DFT results

crystal; space group; functional; L* value; CIELAB red-green coordinate a*; b* (CIELAB color); colour coordinate C* (CIELAB)
La3Pd3Ga8; Immm; r2SCAN; 82; 0.00; 1; 1
LaMg3Ga2; Immm; r2SCAN; 83; -2; 0.00; 2